{"formula": "RuO2", "sg": "P42/mnm", "xc": "DFT-r2SCAN", "color coordinate L*": 66, "a*": 7, "colour coordinate b*": 19, "chroma in the CIE L*a*b* colour space": 21}
{"formula": "Hf3Ni", "sg": "Cmcm", "xc": "DFT-r2SCAN", "color coordinate L*": 78, "a*": 2, "colour coordinate b*": -1, "chroma in the CIE L*a*b* colour space": 2}
{"formula": "Al4PdLaGe2", "sg": "R-3m", "xc": "DFT-r2SCAN", "color coordinate L*": 78, "a*": -2, "colour coordinate b*": 2, "chroma in the CIE L*a*b* colour space": 3}
{"formula": "Ir2MnTi", "sg": "Fm-3m", "xc": "DFT-r2SCAN", "color coordinate L*": 81, "a*": -1, "colour coordinate b*": 2, "chroma in the CIE L*a*b* colour space": 2}
{"formula": "CrRh2Sb", "sg": "I4/mmm", "xc": "DFT-r2SCAN", "color coordinate L*": 81, "a*": 2, "colour coordinate b*": 6, "chroma in the CIE L*a*b* colour space": 6}
{"formula": "Tm3Sb", "sg": "P42/n", "xc": "r2SCAN+rVV10", "color coordinate L*": 72, "a*": 2, "colour coordinate b*": 8, "chroma in the CIE L*a*b* colour space": 8}
{"formula": "Sn2MgAgSe4", "sg": "P2/m", "xc": "DFT-r2SCAN", "color coordinate L*": 66, "a*": 0.00, "colour coordinate b*": -9, "chroma in the CIE L*a*b* colour space": 9}
{"formula": "SnInPt2Ba", "sg": "P4/nmm", "xc": "DFT-r2SCAN", "color coordinate L*": 83, "a*": -1, "colour coordinate b*": 19, "chroma in the CIE L*a*b* colour space": 19}
{"formula": "AlAg5Pd6", "sg": "Cmmm", "xc": "DFT-r2SCAN", "color coordinate L*": 82, "a*": 0.00, "colour coordinate b*": 6, "chroma in the CIE L*a*b* colour space": 6}
{"formula": "In4PtRhBa2", "sg": "Amm2", "xc": "DFT-r2SCAN", "color coordinate L*": 75, "a*": 3, "colour coordinate b*": 1, "chroma in the CIE L*a*b* colour space": 3}
{"formula": "Ag2PtBa4", "sg": "C2/m", "xc": "DFT-r2SCAN", "color coordinate L*": 77, "a*": -2, "colour coordinate b*": 9, "chroma in the CIE L*a*b* colour space": 9}
{"formula": "Zn6RhNi", "sg": "Fmmm", "xc": "DFT-r2SCAN", "color coordinate L*": 82, "a*": 3, "colour coordinate b*": 7, "chroma in the CIE L*a*b* colour space": 8}